Calculated properties

Within a learned potential, harmonic, on a structure that the potential relaxed and DFT didn't, CaSO4 (P21/c) is found to have a first phononic band gap edge ratio from a machine-learned interatomic potential (upper/lower, 1 when there is no gap) of 1.27, a MLIP zero-point energy E_ZPE of 93.1 meV atom⁻¹ and a vibrational entropy at 298 K from a machine-learning potential of 107.4 J/(mol K). In the lab, CaSO4 (anhydrite (insoluble), Cmcm) shows a standard entropy of 106.69 J/(mol K).
Within a learned potential, harmonic, on a structure that the potential relaxed and DFT didn't, GeSc2Te4 (R-3m, #166) is found to have a first phononic band gap edge ratio from a machine-learned interatomic potential (upper/lower, 1 when there is no gap) of 1, a MLIP zero-point energy E_ZPE of 22.8 meV atom⁻¹ and a vibrational entropy at 298 K from a machine-learning potential of 292.6 J/(mol K).
the strontium magnesium oxide Sr2Mg3O5 (Cmcm, #63) was studied in PET-MAD, harmonic, on a structure that the potential relaxed and DFT didn't, where its first phononic band gap edge ratio from a machine-learned interatomic potential (upper/lower, 1 when there is no gap) equals 1, its MLIP zero-point energy E_ZPE equals 62.5 meV atom⁻¹ and its vibrational entropy at 298 K from a machine-learning potential equals 199 J/(mol K).
Within a learned potential, harmonic, on a structure that the potential relaxed and DFT didn't, Ba5Hf5KNbO18 (Pmmm, #47) is found to have a first phononic band gap edge ratio from a machine-learned interatomic potential (upper/lower, 1 when there is no gap) of 1.07, a MLIP zero-point energy E_ZPE of 54.9 meV atom⁻¹ and a vibrational entropy at 298 K from a machine-learning potential of 729 J/(mol K).
the strontium lanthanum copper nitride SrLaCuN2 (Cmcm, #63) was studied in PET-MAD, harmonic, on a structure that the potential relaxed and DFT didn't, where its first phononic band gap edge ratio from a machine-learned interatomic potential (upper/lower, 1 when there is no gap) equals 1.4, its MLIP zero-point energy E_ZPE equals 44.2 meV atom⁻¹ and its vibrational entropy at 298 K from a machine-learning potential equals 143.0 J/(mol K).
Within PET-MAD, harmonic, on a structure that the potential relaxed and DFT didn't, the titanium telluride Ti3Te7 (C2/m, #12) is found to have a first phononic band gap edge ratio from a machine-learned interatomic potential (upper/lower, 1 when there is no gap) of 1, a MLIP zero-point energy E_ZPE of 22.4 meV atom⁻¹ and a vibrational entropy at 298 K from a machine-learning potential of 421 J/(mol K).
NiCu6Sn (Pmmn) was studied in PET-MAD, harmonic, on a structure that the potential relaxed and DFT didn't, where its first phononic band gap edge ratio from a machine-learned interatomic potential (upper/lower, 1 when there is no gap) equals 1, its MLIP zero-point energy E_ZPE equals 30.5 meV atom⁻¹ and its vibrational entropy at 298 K from a machine-learning potential equals 263.2 J/(mol K).
Within PET-MAD, harmonic, on a structure that the potential relaxed and DFT didn't, the chromium hafnium oxide CrHfO5 (P4_12_12, #92) is found to have a first phononic band gap edge ratio from a machine-learned interatomic potential (upper/lower, 1 when there is no gap) of 1.22, a MLIP zero-point energy E_ZPE of 76.2 meV atom⁻¹ and a vibrational entropy at 298 K from a machine-learning potential of 133.7 J/(mol K).